First-principles data

Task: estimate the r2SCAN result for LaY4Al5 (space group P4/mmm).
Answer: cell volume V 242.3 Å³ and number of formula units Z 1

Q: What does r2SCAN give for the indium boride In6B (space group Pm, monoclinic)?
A: The cell volume V is 1850 Å³, the number of atoms in the cell is 77 and the volume per atom is 24.03 Å³.

Q: What does PBEsol give for the lithium mercury tin telluride Li2HgSnTe4 (space group I-42m, tetragonal)?
A: The cell volume V (16 atoms) is 510.5 Å³ and the volume per atom is 31.91 Å³.

Task: estimate the WC result for intermetallic YMg (space group R-3m, rhombohedral).
Answer: cell volume V (hexagonal axes, Z = 3) 159.4 Å³

Q: What does PBEsol give for CaZnBiF (space group P4/nmm)?
A: The cell volume V is 162.7 Å³ and the number of atoms in the cell is 8.

Q: What does PBEsol give for FeNi3 (space group Fmmm)?
A: The cell volume V (32 atoms) is 339.3 Å³ and the volume per atom is 10.60 Å³.

Task: estimate the PET-OMat-S (machine-learned potential) result for TaSi2 (space group Pnma).
Answer: cell volume V 186.0 Å³, number of atoms in the cell 12 and volume per atom 15.50 Å³

Task: estimate the PBEsol result for intermetallic InGaBi2 (space group P3m1, trigonal).
Answer: cell volume V 418.4 Å³, number of formula units Z 3 and volume per atom 34.87 Å³